Computed values

pyrochlore indium germanate by HSE06 with spin-orbit coupling => difference between the direct and fundamental band gaps (HSE06+SOC) 0.00 eV, SOC-induced band gap narrowing (HSE06) 0.00 eV